DFT results

C7H10Al3FNO12P3 [P-1, triclinic] was studied in r2SCAN+rVV10, where its average N Bader charge equals -1.33 e, its average H Bader charge equals 0.09 e, its average Al Bader charge equals 2.61 e, its average C Bader charge equals 0.19 e, its average P Bader charge equals 3.92 e and its average O Bader charge equals -1.63 e.
SmNiGa4 [Cmcm, orthorhombic] was studied in r²SCAN, where its average Sm Bader charge equals 1.44 e, its average Ni Bader charge equals -0.72 e and its average Ga Bader charge equals -0.18 e.
Within r²SCAN, Sc2VInC [P4/mmm] is found to have an average Sc Bader charge of 1.55 e, an average V Bader charge of 0.80 e, an average In Bader charge of -1.66 e and an average C Bader charge of -2.24 e.
CsC2N5 [C2/c, monoclinic] was studied in r²SCAN, where its average Cs Bader charge equals 0.91 e, its average C Bader charge equals 1.05 e and its average N Bader charge equals -0.60 e.